Simulation summary

Crystal & Symmetry & Method & Total magnetic moment [μB per formula unit] \\
\hline
spinel cobalt orthotitanate & Fd$\bar{3}$m, No. 227 & r2SCAN meta-GGA & 6.00 \\
Ti$_7$Al$_{16}$AgO$_{40}$ & Fmm2, No. 42 & r2SCAN meta-GGA & 0.00 \\
La2NiO4 & Cmce & r2SCAN+U & 0.00 \\
NiBa$_3$C$_6$ & P6$_3$/m, No. 176 & r2SCAN meta-GGA & 0.00 \\
Ir$_2$Si & Pnma, No. 62 & r2SCAN meta-GGA & 0.00 \\
Cu$_2$KO$_2$ & Cmcm, No. 63 & HSE06 hybrid DFT & 0.00 \\
ScHS & I4$_1$md, No. 109 & r2SCAN meta-GGA & 0.00 \\
L12 PtNi$_3$ & Pm$\bar{3}$m, No. 221 & DFT (PBE) & 2.58 \\